Computed values

crystal	symmetry	theory	result
Ag2In2SnS6	C2/m	HSE06	computed direct gap E_g^dir 1.86 eV; computed E_gap with SO coupling 1.57 eV; computed spin-orbit-corrected direct band-gap energy 1.85 eV
NiIr₂Zn₈	Immm	r2SCAN	perceptual lightness L* 80; redness (a*) 1; CIELAB yellow-blue coordinate b* 5; chroma C* 5
SrCu2Ga	C2/m	PBEsol	maximum zone-centre vibrational frequency of the computational cell 233.0 cm-1
Mn₃Ga₂Al₂	C2/m	r2SCAN	modulus of rigidity 71 GPa; modulus of elasticity 172 GPa